We ran DFT (PBE) on Tl2Au4Se3 (space group Pmmn) and found that its volumetric mass density is 9.60 g/cm^3, its energy above the convex hull of competing phases is -70 meV/atom and its cohesive energy is 2.92 eV atom⁻¹.

We ran DFT (PBEsol) on MgAl2S4 (space group C2221) and found that its volumetric mass density is 2.21 g/cm^3.

When K2Fe4UO10 (space group R3) is calculated with r²SCAN+U, the largest local moment is 4.00 μ_B, the magnetization is 0.00 T and the energetic preference for ferromagnetism over the lowest-lying alternative ordering is -158 meV per magnetic atom.

We ran DFT (PBEsol) on γ-TiAl (P = 4 GPa) and found that its lowest zone-centre optic mode frequency (negative when imaginary) is 283.9 cm^-1, its phonon-limited basal-plane resistivity at 300 K is 15.55 uOhm cm, its phonon contribution to the c-axis resistivity at 300 K is 28.83 uOhm cm, its electron-phonon mass enhancement parameter λ is 0.431 and its electronic mean free path at T = 300 K is 5.361 nm. Measurements on TiAl (phase not stated) at ambient pressure find a resistivity of 48.5 μΩ cm (fused sample).

When monoclinic SnSiGe2O8 (space group P2) is calculated with DFT (PBEsol), the total (electronic + ionic) dielectric constant is 14.5.

We ran DFT (r2SCAN) on orthorhombic CsNdHgSe3 (space group Cmcm) (remark: 4f moments left out) and found that its net spin moment is 0.00 μ_B/atom.

We ran r²SCAN+U on NiPa2O6 (space group P42/mnm) and found that its largest local moment is 1.73 μ_B, its magnetization is 0.00 T and its energetic preference for ferromagnetism over the lowest-lying alternative ordering is -1 meV per magnetic atom.

We ran hybrid DFT (HSE06) on tetragonal Rb2MnCl4 (space group I4/mmm) and found that its calculated VBM–CBM gap is 5.41 eV.